According to r2SCAN, C40 TaSi2 [P6422] has a current spin polarisation (positive for majority spin) of 0.00 %, a lowest Drude plasma frequency in any crystal direction of 3.34 eV, a maximum plasma frequency over all directions of 4.20 eV, a product of bulk resistivity and electron mean free path of 19.7 10⁻¹⁶ Ω m², a ρλ figure of merit along the optimum axis of 19.5 10⁻¹⁶ Ω m² and a ρ0λ along the worst transport axis of 20.3 10⁻¹⁶ Ω m².